Calculated properties

Crystal	Symmetry	Functional	Result
orthorhombic FrMnGaF6 (francium manganese gallium fluoride)	Imma	r2SCAN+U	hole effective mass along the b axis 23 m₀
rhombohedral LaYb2N3 (lanthanum ytterbium nitride)	R-3m	r2SCAN	V/N 14.9 A^3/atom